Crystal & Space group & Method & Magnetic moment per formula unit [μB] \\
\hline
GaO3Sn & No. 162 & r²SCAN & 0.00 \\